DFT results

samarium cadmium germanide (Sm2CdGe2) (space group P4/mbm) was studied in r2SCAN, where its reflectance (450 nm) equals 51 %, its reflectance (550 nm) equals 52 %, its reflectance (633 nm) equals 48 % and its reflectance (650 nm) equals 47 %.